Computed values

amorphous Fe$_{63.8}$V$_{11.2}$P$_{15}$C$_{10}$; r²SCAN (remark: a learned potential made the glass); vibrational entropy at 300 K: 3.18 k_B per atom; zero-point energy: 45.6 meV/atom
amorphous (SnO$_2$)$_{0.395}$(In$_2$O$_3$)$_{0.19}$(Al$_2$O$_3$)$_{0.17}$(ZnO)$_{0.245}$; r2SCAN+rVV10 (remark: a learned potential made the glass); vibrational entropy at 300 K: 2.35 k_B per atom; zero-point energy: 70.1 meV/atom